Calculated properties

Compound; Space group; Method; Remark; Total magnetic moment per formula unit [μB]
In3AuCo2Ni4; Pm, monoclinic; DFT (LDA); another spin order may be lower; 3.53
Be4ZnSe5; I-4m2, tetragonal; DFT-r2SCAN; -; 0.00
SnAg2BaSe4; I222, orthorhombic; DFT-PBEsol; -; 0.00
RbGeI3; P212121, orthorhombic; r2SCAN+rVV10; -; 0.00
Ga3ZnCdAs3S2; Cm, monoclinic; DFT-r2SCAN; -; 0.00
wurtsalt ZrZnN2; P3m1, trigonal; DFT-HSE06; -; 0.00
RuNi3Zn2O8; R-3m, rhombohedral; DFT-r2SCAN; -; 2.00
SnCo2; P63/mmc, hexagonal; DFT (LDA); another spin order may be lower; 1.29
MnB4; Pnnm, orthorhombic; r2SCAN+SOC; other calculations of this phase find no net moment; 0.67
SnCs5P3; P21/c, monoclinic; r2SCAN+rVV10; -; 0.00
Rh2P; Fm-3m, cubic; DFT-r2SCAN; -; 0.00
Rb2Ca3Si4Te4O24; R-3; r2SCAN+rVV10; -; 0.00
HgLi4S3; C2/m, monoclinic; DFT-r2SCAN; -; 0.00
ReHf3; Immm, orthorhombic; DFT-PBEsol; -; 0.00
CuGa2RhS5; P1; r2SCAN+rVV10; -; 0.00
ZnPtNbLi; F-43m, cubic; DFT-PBE; -; 0.00
RhPt4SnP; P4/mmm; DFT-PBEsol; -; 0.00
Co2Pd2Ni3; R3m; DFT-r2SCAN; another spin order may be lower; 6.80
CsClF4; Cmmm; DFT-HSE06; -; 0.00
TaCuAg15P15N32; I-4, tetragonal; r2SCANh; -; 0.00
ZrCr2O8; P-3m1, trigonal; DFT-r2SCAN; -; 0.00
AlCu6Si; Pmm2, orthorhombic; DFT-r2SCAN; -; 0.00
CoV3; Pm-3n, cubic; DFT-r2SCAN; -; 0.00
WNH3O3; P1, triclinic; r2SCAN+rVV10; -; 0.00
ZnFeO2; Pca21; r2SCAN+U; -; 0.00
LaB3O6; P21; DFT-PBE; -; 0.00
BiTeSe; C2/m, monoclinic; DFT-r2SCAN; -; 0.00
MgRu16Zn2Si; C2/m; DFT-r2SCAN; -; 0.00
FeNi; P4/mmm, tetragonal; DFT-PBE; -; 3.11
Mn2CoSn3; Cmmm; PBEsol+SOC; -; 4.88
Rb2PdSe3S3; Pm; r2SCAN+rVV10; -; 0.00
Pd3CuO6; Cmmm, orthorhombic; r2SCAN+U; -; 0.00